formula; space group; functional; result
AlCr4B6 MAB phase; -; DFT (r2SCAN); "energy above hull 0.0 meV/atom; cohesive energy 5.34 eV/atom; states at Fermi level 0.27 per eV per atom; unenhanced Sommerfeld coefficient 7.0 mJ/(mol K²); density 5.33 g/cm³"
Ta2Nb5W; I4/mmm; DFT (r2SCAN); "energy above hull 20 meV/atom; cohesive energy 7.01 eV/atom; states at Fermi level 1.18 per eV per atom; unenhanced Sommerfeld coefficient 22.24 mJ/(mol K²); density 11.85 g/cm³; formation energy with spin-orbit coupling -0.008 eV/atom"
InIr2Mg4Si; P-6m2, No. 187; DFT (r2SCAN); "energy above hull 98 meV/atom; cohesive energy 3.93 eV/atom; states at Fermi level 0.59 per eV per atom; unenhanced Sommerfeld coefficient 11.20 mJ/(mol K²); density 7.20 g/cm³; formation energy with spin-orbit coupling -0.406 eV/atom"
Cr4W3; I4/mmm, No. 139; DFT (r2SCAN); "energy above hull 185 meV/atom; cohesive energy 5.22 eV/atom; states at Fermi level 0.23 per eV per atom; unenhanced Sommerfeld coefficient 3.85 mJ/(mol K²); density 12.97 g/cm³; formation energy with spin-orbit coupling 0.193 eV/atom"
Cr2V3; I4/mmm, No. 139; DFT (r2SCAN); "energy above hull 19 meV/atom; cohesive energy 4.18 eV/atom; states at Fermi level 0.96 per eV per atom; unenhanced Sommerfeld coefficient 11.25 mJ/(mol K²); density 6.75 g/cm³"
Cu5Pd6Hf; Cmmm, No. 65; DFT (r2SCAN); "energy above hull 30 meV/atom; cohesive energy 4.55 eV/atom; states at Fermi level 0.32 per eV per atom; unenhanced Sommerfeld coefficient 9.2 mJ/(mol K²); density 11.28 g/cm³; formation energy with spin-orbit coupling -0.346 eV/atom"
Co4Fe3Si; I4/mmm, No. 139; DFT (r2SCAN); "energy above hull 13 meV/atom; cohesive energy 5.00 eV/atom; states at Fermi level 0.23 per eV per atom; unenhanced Sommerfeld coefficient 4.24 mJ/(mol K²); density 7.97 g/cm³"
Ca2Ni4As3P; P-4m2; DFT (r2SCAN); "energy above hull 38 meV/atom; cohesive energy 4.23 eV/atom; states at Fermi level 0.60 per eV per atom; unenhanced Sommerfeld coefficient 14.0 mJ/(mol K²); density 6.02 g/cm³"
Sr5Au4Sn; P4/mmm; DFT (r2SCAN); "energy above hull 65 meV/atom; cohesive energy 3.34 eV/atom; states at Fermi level 0.60 per eV per atom; unenhanced Sommerfeld coefficient 14.1 mJ/(mol K²); density 7.80 g/cm³; formation energy with spin-orbit coupling -0.745 eV/atom"
TiZr3Sb2P2; P3m1, No. 156; DFT (r2SCAN); "energy above hull 8 meV/atom; cohesive energy 5.41 eV/atom; states at Fermi level 0.28 per eV per atom; unenhanced Sommerfeld coefficient 5.28 mJ/(mol K²); density 6.36 g/cm³; formation energy with spin-orbit coupling -1.213 eV/atom"
InMg4La5; P4/mmm, No. 123; DFT (r2SCAN); "energy above hull 21 meV/atom; cohesive energy 3.12 eV/atom; states at Fermi level 1.04 per eV per atom; unenhanced Sommerfeld coefficient 24.6 mJ/(mol K²); density 4.78 g/cm³"
Ba3IrO7; P4/mbm; DFT (r2SCAN); "energy above hull 112 meV/atom; cohesive energy 4.97 eV/atom; states at Fermi level 0.38 per eV per atom; unenhanced Sommerfeld coefficient 9.8 mJ/(mol K²); density 6.85 g/cm³; formation energy with spin-orbit coupling -1.968 eV/atom"
PtSr2P; P21/m, No. 11; r²SCAN+rVV10; "energy above hull 114 meV/atom; cohesive energy 4.42 eV/atom; states at Fermi level 0.50 per eV per atom; unenhanced Sommerfeld coefficient 4.76 mJ/(mol K²); density 6.41 g/cm³; formation energy with spin-orbit coupling -1.009 eV/atom"
Zn2Cu2La3As4; P-3m1, No. 164; DFT (r2SCAN); "energy above hull 132 meV/atom; cohesive energy 4.04 eV/atom; states at Fermi level 0.70 per eV per atom; unenhanced Sommerfeld coefficient 18.0 mJ/(mol K²); density 6.81 g/cm³"
Ag6PdF12; R-3; DFT (r2SCAN); "energy above hull 3 meV/atom; cohesive energy 3.02 eV/atom; states at Fermi level 0.42 per eV per atom; unenhanced Sommerfeld coefficient 18.8 mJ/(mol K²); density 5.85 g/cm³"
CuRh12Fe3; P4/mmm, No. 123; DFT (r2SCAN); "energy above hull 43 meV/atom; cohesive energy 5.26 eV/atom; states at Fermi level 0.88 per eV per atom; unenhanced Sommerfeld coefficient 33.1 mJ/(mol K²); density 11.33 g/cm³"
Ir3NiHf4; I4/mmm, No. 139; DFT (r2SCAN); "energy above hull 75 meV/atom; cohesive energy 7.28 eV/atom; states at Fermi level 0.74 per eV per atom; unenhanced Sommerfeld coefficient 13.92 mJ/(mol K²); density 16.26 g/cm³; formation energy with spin-orbit coupling -0.847 eV/atom"
Ce3LaN4; Cmmm, No. 65; DFT (r2SCAN); "energy above hull 4 meV/atom; cohesive energy 6.03 eV/atom; states at Fermi level 0.63 per eV per atom; unenhanced Sommerfeld coefficient 11.84 mJ/(mol K²); density 7.58 g/cm³"
Ga3PtMg; I4mm, No. 107; DFT (r2SCAN); "energy above hull 70 meV/atom; cohesive energy 3.62 eV/atom; states at Fermi level 0.31 per eV per atom; unenhanced Sommerfeld coefficient 3.65 mJ/(mol K²); density 8.06 g/cm³; formation energy with spin-orbit coupling -0.429 eV/atom"
GaCa2GeAs; P21/m, No. 11; r²SCAN+rVV10; "energy above hull 110 meV/atom; cohesive energy 3.74 eV/atom; states at Fermi level 0.02 per eV per atom; unenhanced Sommerfeld coefficient 0.25 mJ/(mol K²); density 3.87 g/cm³"
FeCu4S4; I-42m, No. 121; DFT (r2SCAN); "energy above hull 3 meV/atom; cohesive energy 3.95 eV/atom; states at Fermi level 0.30 per eV per atom; unenhanced Sommerfeld coefficient 6.48 mJ/(mol K²); density 4.86 g/cm³"
Zn2AgCa3; P4/mmm, No. 123; DFT (r2SCAN); "energy above hull 33 meV/atom; cohesive energy 2.25 eV/atom; states at Fermi level 0.67 per eV per atom; unenhanced Sommerfeld coefficient 9.54 mJ/(mol K²); density 4.04 g/cm³"
SnAuPt6; P4/mmm, No. 123; DFT (r2SCAN); "energy above hull 50 meV/atom; cohesive energy 5.24 eV/atom; states at Fermi level 1.02 per eV per atom; unenhanced Sommerfeld coefficient 19.12 mJ/(mol K²); density 19.24 g/cm³; formation energy with spin-orbit coupling -0.129 eV/atom"
ZnSr2Ge2Si; P63/mmc, No. 194; DFT (r2SCAN); "energy above hull 21 meV/atom; cohesive energy 3.47 eV/atom; states at Fermi level 0.08 per eV per atom; unenhanced Sommerfeld coefficient 1.14 mJ/(mol K²); density 4.68 g/cm³"